Compound & Space group & Case & Method & Remark & Result \\
\hline
V6IrAu & No. 200 & - & r²SCAN & - & shear modulus 106 GPa; Young's modulus 271 GPa; Poisson ratio 0.27; density 10.4 g/cm³; hydrostatic bulk modulus 198 GPa; universal anisotropy index 0.29 \\
Ni9AlB8 & No. 63 & - & r²SCAN & - & elastic constant (C11) 429 GPa; elastic constant (C12) 176 GPa; elastic constant (C13) 166 GPa; elastic constant (C22) 366 GPa; elastic constant (C23) 213 GPa; elastic constant (C33) 384 GPa \\
RbU2O5F & No. 123 & - & r2SCAN+U shifted to the HSE06 gap & - & onset of direct absorption at 1 per μm 4.85 eV; calculated onset above band gap 1.07 eV; onset of direct absorption at 10 per μm 4.98 eV; direct absorption at 589 nm 0.00 per μm; efficiency of an ideal solar cell 0.5 μm thick by direct absorption 0.0 % \\
Mg2PtGaO6 & No. 146 & - & r²SCAN & - & volume 10 Å³/atom \\
CaLaPd5Ge2 & P4/mmm & - & r²SCAN & - & interband ε2 (3 eV) 8.9; interband ε2 (5 eV) 7.1 \\
bismuth tetroxide & No. 15 & Cl substitutional on O (ClO), 8f site at (0.18, 0.44, 0.66) & r2SCAN with HSE06 band edges & further charges may be stable & transition level above valence band (+1/-1) 2.14 eV \\
CeLuO3 & Pnma & - & r2SCAN+U shifted to the HSE06 gap & - & refractive index at 589 nm (along a) 1.99; refractive index at 589 nm (along b) 1.96; refractive index at 589 nm (along c) 2.00 \\
C6H2I2N2O & P212121 & - & rVV10 & - & bulk modulus 12 GPa \\
BiMgO3 & No. 146 & - & r²SCAN & - & volume 13 Å³/atom \\
Ba2Pd4AgGe3 & No. 115 & - & r²SCAN & - & electrons per atom (filled shells, Ba 5p) 6.0; band centre from the Fermi level (filled shells, Ba 5p) -13.32 eV; electrons per atom (filled shells, Pd 4d) 9.4; band centre from the Fermi level (filled shells, Pd 4d) -3.13 eV; electrons per atom (filled shells, Ag 4d) 9.9; band centre from the Fermi level (filled shells, Ag 4d) -4.79 eV \\
Cd3ZnSSe3 & No. 38 & - & BEEF-vdW & - & calculated widest gap near the Fermi level 0.847 eV; calculated gap between filled and empty levels 0.847 eV \\
mercury(II) tellurite & No. 2 & electrons & r2SCAN + SOC & - & highest power factor over relaxation time (300 K) 9.4 ×10¹⁰ W/(m K² s); highest power factor over relaxation time (600 K) 20 ×10¹⁰ W/(m K² s); highest power factor over relaxation time (900 K) 26 ×10¹⁰ W/(m K² s) \\
BaLa2O4 & Pnma & at 300 K & r²SCAN & - & cubic forces at classical thermal displacements percent of harmonic 16; four phonon percent of heat carrying phonons scattering 17; tunnelling percent of conductivity 24 \\
double perovskite Ba2ZnMoO6 & - & vacant Mo site (VMo), growth conditions most conducive to defect formation & r2SCAN with HSE06 band edges & - & formation energy with Fermi level at valence band top (charge -6) 19.66 eV \\
Bi5Nb2O12 & No. 12 & (10-1) surface plane, O termination above O and Bi & r²SCAN & - & filled surface states above valence top 0.34 eV; empty surface states below conduction bottom 0.26 eV; tensile surface stress averaged over directions 0.5 N/m \\
Sc2S3 & C2/m & (131) surface, ending in Sc2S3 over Sc2S3 & r²SCAN & - & outer atoms move out from slab middle (Sc) -0.15 Å \\
Hf2MnNi & No. 71 & - & r²SCAN & - & calculated band gap 0.0 eV \\
YRhZn & No. 189 & - & r²SCAN & - & permittivity at 633 nm (ε1) -0.80; permittivity at 633 nm (ε2) 18 \\
orthorhombic Ta3N5(001) covered by rhombohedral KHoS2(0001) & - & - & r2SCAN+rVV10 & - & work of separation 0.703 J/m²; shortest distance across 2.64 Å; interface dipole -2.95 eV \\
InGa2Al3P6 & No. 115 & - & LAK & - & formation energy -0.6 eV/atom \\
PaPt3 & No. 221 & - & r²SCAN & - & volume 18 Å³/atom \\
Co4NiGa5 & No. 123 & - & r²SCAN & - & electrons per atom (filled shells, Co 3d) 8.0; band centre from the Fermi level (filled shells, Co 3d) -1.91 eV; electrons per atom (filled shells, Ni 3d) 8.9; band centre from the Fermi level (filled shells, Ni 3d) -2.33 eV; electrons per atom (filled shells, Ga 4s) 1.0; band centre from the Fermi level (filled shells, Ga 4s) -7.89 eV \\
Ba2La4Sb3O2 & I4/mmm & - & r2SCAN+rVV10 & - & states at Fermi level with spin-orbit coupling 0.35 per eV per atom \\
NdAuAl & Pnma & - & r²SCAN & - & states at the Fermi level per eV per atom of its element (Nd 5d) 1.02; states at the Fermi level per eV per atom of its element (Au 5d) 0.12; states at the Fermi level per eV per atom of its element (Al 3p) 0.68 \\
C12H12Cl2N2Zn & No. 11 & - & r2SCAN+rVV10 & - & formation energy -0.2 eV/atom \\
Y4SnTe3 & No. 139 & (001) surface plane, Y termination above 2 Te & r2SCAN+rVV10 & - & work function 2.9 eV \\
MAX-phase Ta2GaC & - & biaxial ε∥ = -1.2%, (0001) plane & r2SCAN+rVV10 & - & density of states within about 0.2 eV of the Fermi level 0.337 states/eV per atom; energy relative to the unstrained cell 4.115 meV/atom; mean in-plane stress, positive in tension -4.064 GPa \\
Mg6GeO8 & No. 65 & (100) surface plane & r²SCAN & - & surface energy 2.4 J/m2 \\
LaRh0.25Ti0.75O3 & No. 62 & random alloy & r2SCAN+U & - & volume 13 Å³/atom \\
double perovskite LiLa2IrO6 & - & - & r2SCAN shifted to the HSE06 gap & - & refractive index at long wavelengths 2.55; electronic permittivity 6.51; refractive index at 589 nm 2.37; birefringence at long wavelengths 0.179; birefringence at 589 nm 0.697; onset of direct absorption at 1 per μm 1.64 eV \\
MnCrAlB2 & No. 12 & - & PET-OMat-S (machine-learned potential) & - & formation energy -0.5 eV/atom \\
NbTiGe & I4/mmm & on the lattice of HfTiGe & SevenNet-l3i5 (machine-learned potential) & without LO-TO splitting & highest zone-center phonon frequency 259 cm-1 \\